crystal, space group, theory, result
hexagonal FrLaO₂, P6₃/mmc, hybrid DFT (HSE06), unit cell volume (Z = 2) 173.9 Å³
rhombohedral KNaCa₂Cl₆, R3, r²SCAN+rVV10, unit cell volume (hexagonal axes) 827.7 Å³; number of atoms in the cell 30